According to r2SCAN, tetragonal Sc4Rh5In [P4/mmm] has an interband ε2 (0.5 eV) of 132, an interband ε2 (0.75 eV) of 70, an interband ε2 (1 eV) of 39, an interband ε2 (1.25 eV) of 25, an interband ε2 (1.5 eV) of 20 and an interband ε2 (2 eV) of 12.
At the r2SCAN+rVV10 level, orthorhombic Ca3GeSe4 [Pmm2] shows a rms displacement along one axis at 298 K (Ca) of 0.097 Å, a rms displacement along one axis at 298 K (Ge) of 0.139 Å and a rms displacement along one axis at 298 K (Se) of 0.097 Å.
At the PBEsol level, Hg3Se2Te [Imm2] shows a lowest optical phonon at the zone centre (negative if imaginary) of 20.53 cm⁻¹.
At the HSE06 level, monoclinic Cd2Mg3ZnS6 [Cm] shows a highest zone-centre vibration of the computed cell of 375.4 cm⁻¹.
According to r2SCAN+rVV10, amorphous Hf82Zr10La8 oxide (remark: a learned potential made the glass) has a density of 8.91 g/cm³.
According to r2SCAN, Ti2AuB2 [Cmmm] has an elastic constant (C11) of 436 GPa, an elastic constant (C12) of 113 GPa, an elastic constant (C13) of 112 GPa, an elastic constant (C22) of 285 GPa, an elastic constant (C23) of 174 GPa and an elastic constant (C33) of 318 GPa.
At the r2SCAN level, tetragonal Y2Ir4CuSi3 [P-4m2] shows an interband ε2 (0.5 eV) of 43, an interband ε2 (0.75 eV) of 41, an interband ε2 (1 eV) of 39, an interband ε2 (1.25 eV) of 20, an interband ε2 (1.5 eV) of 21 and an interband ε2 (2 eV) of 23.
At the r2SCAN level, orthorhombic Ti2Mn3Si4 [Cmce] shows a plasma frequency of 2.55 eV, a rms Fermi velocity of 2.61 ×10⁵ m/s, a resistivity times mean free path of 21.1 ×10⁻¹⁶ Ω m², a lowest plasma frequency of 2.24 eV, a highest plasma frequency of 2.80 eV and a resistivity times mean free path along best axis of 18.5 ×10⁻¹⁶ Ω m².
According to r2SCAN, monoclinic LaMgCu [C2/m] has a shear modulus of 19.8 GPa, a Young's modulus of 52.0 GPa, a Poisson ratio of 0.31, a density of 5.10 g/cm³, a hydrostatic bulk modulus of 45.1 GPa and a universal anisotropy index of 1.3.
According to r2SCAN, LaTiPt2Ge2 [P-3m1] (on the lattice of LaScPt2Ge2) has a resistivity times mean free path, ρλ (along c) of 16.54 10⁻¹⁶ Ω m².
According to r2SCAN+rVV10, orthorhombic Bi2TiO5 [Cmc2_1] has an electron mass in the lightest direction of 0.45 mₑ, an electron mass in the heaviest direction of 1.35 mₑ, an electrons' distance to the next band at their edge of 0.54 eV, an electrons' least distance to the next band, among the states near their edge of 0.42 eV, a distance from the electrons' edge to the other spin's of 0.00 eV and a hole mass in the lightest direction of 0.87 mₑ.
According to r2SCAN with HSE06 band edges, W on the Sb site (W_Sb) in triclinic WSb2O6 [P-1] (Wyckoff position 2i (0.38, 0.92, 0.33)) (remark: further charges may be stable) has an emission width at 300 K (hole capture at charge +2) of 0.61 eV.
Experimentally, Y2O2S (P-3m1) has a band gap of 4.7 eV. At the HSE06 level, Y2O2S [P63/mmc] shows a calculated band gap of 4.0 eV.
At the r2SCAN level, orthorhombic NaGe3P3 [Pmc2_1] shows a gap slope with pressure of -53.3 meV/GPa, a calculated gap slope with log volume of 1.61 eV, a calculated least direct gap slope with log volume of 0.85 eV and a hydrostatic bulk modulus of 30.1 GPa.
According to r2SCAN, tetragonal Ti2FeCoIr2Al2 [P-4m2] has a calculated band gap of 0.0 eV.
At the r2SCAN level, C14 TiCr2(10-11) surface (half a plane of Cr termination above TiCr) shows a surface energy of 3.2 J/m².
At the r2SCAN with HSE06 band edges level, interstitial Pd in HfO2 [Pca21] (in the growth that favours it most) (remark: further charges may be stable) shows a formation energy with Fermi level in mid gap of 5.48 eV.
According to PBEsol, tetragonal Rb2WClI4Br [I4mm] has a density of states within about 0.4 eV of the Fermi level of 0.769 states/eV per atom and a highest zone-centre vibration of the computed cell of 310.0 cm⁻¹.
At the HSE06 level, a complex of a lattice vacancy and a substitutional Te dopant (V_Si–Te_Si) in diamond cubic silicon [Fd-3m] (remark: another spin is within 0.1 eV) shows a net spin moment (charge 0) of 2 μB.
According to r2SCAN+rVV10, orthorhombic WNiB [Cmcm] has an energy of formation of -0.3 eV per atom.
At the r2SCAN level, Pd5Au5Zn2 [C2/m] shows a states at the Fermi level of 0.30 per eV per atom.
At the r2SCAN level, tetragonal NaNdO2 [I4_1/amd] shows a highest polar longitudinal frequency of 570 cm-1.
According to r2SCAN+rVV10, 81.5SiO2·18.5Na2O glass (remark: a learned potential made the glass) has a Cahill-Pohl minimum thermal conductivity at 300 K of 0.96 W/(m K), a Cahill-Pohl minimum thermal conductivity at high temperature of 1.1 W/(m K), a longitudinal speed of sound of 5.23 km/s and a transverse speed of sound of 3.09 km/s.
According to r2SCAN, monoclinic YHf3N4 [C2/m] has a net moment of 0.0 μB per atom.
According to HSE06, trigonal Mg3Ge2Te6 [P-31c] has an energy of formation of -0.6 eV per atom.
At the r2SCAN level, tetragonal Ba3Fe2S6 [I4/mmm] (remark: not the ground state) shows a calculated band gap of 0.0 eV.
At the r2SCAN level, rhombohedral Rh4Zn3Ge [R-3m] shows a mean Bader charge (Rh) of -0.49 e, a mean Bader charge (Zn) of 0.50 e and a mean Bader charge (Ge) of 0.49 e.
At the r2SCAN level, tetragonal VW2Cr [P4/mmm] shows a shear modulus of 120 GPa, a Young's modulus of 316 GPa, a Poisson ratio of 0.31, a density of 13.9 g/cm³, a hydrostatic bulk modulus of 281 GPa and a universal anisotropy index of 0.30.
According to r2SCAN, tetragonal Ti2Pt9Zn [P4/mmm] has a mean Bader charge (Ti) of 1.70 e, a mean Bader charge (Pt) of -0.46 e and a mean Bader charge (Zn) of 0.76 e.
At the r2SCAN level, trigonal HgZnS2 [P3m1] shows a gap slope with pressure of 29.7 meV/GPa, a calculated gap slope with log volume of -1.92 eV, a calculated least direct gap slope with log volume of -1.92 eV and a hydrostatic bulk modulus of 64.7 GPa.
According to r2SCAN+rVV10, cubic K2MgZnF6 [Fm-3m] has a mean electron mass of 0.54 electron masses.
At the r2SCAN+rVV10 level, monoclinic Na2ZrSb2Se6 [C2/m] shows an electrons per atom (filled shells, Zr 4d) of 2.6, an electrons per atom (filled shells, Sb 5s) of 1.9, a band centre from the valence band top (filled shells, Sb 5s) of -8.43 eV, an electrons per atom (filled shells, Sb 5p) of 2.4, an electrons per atom (filled shells, Se 4p) of 4.7 and a band centre from the valence band top (filled shells, Se 4p) of -2.78 eV.